Crystal; Symmetry; Method; Electron Frohlich coupling; Electron polaron binding [meV]; Electron polaron mass [m_e]; Hole Frohlich coupling; Hole polaron binding [meV]; Hole polaron mass [m_e]
Ca3Se2S; P-3m1; r2SCAN+rVV10 and r2SCAN; 1.40; 52; 0.54; 1.65; 62; 0.91